DFT results

formula  space group  method  distance to the convex hull [meV/atom]  atomization energy per atom [eV per atom]  calculated density [g/cm³]  DFT+SOC formation energy [eV per atom]
Sb2O2Se  I4/mmm  r2SCAN  160  3.53  6.94  -0.855